DFT results

Calculations on trigonal Ta₂Ni₄Zn₃ [P-3m1, no. 164] with r²SCAN yield an ε_1 at 633 nm of 10 and an ε″(633 nm) of 23. With r²SCAN, we obtain for GaCr4S8 [F-43m] an ε_1 at 633 nm of 10 and an ε″(633 nm) of 4.4.